| crystal | space group | system | method | remark | result |
|---|---|---|---|---|---|
| LuBi2O4Cl | P4/mmm | - | r2SCAN with spin–orbit coupling | - | intrinsic S at T = 900 K (DOS scattering model) -907 μV K⁻¹ |
| 2H-WS2 | P63/mmc | Nb on W's site | HSE06 | shallow levels aren't counted | charge state with the lowest formation energy at every EF in the gap -1 e |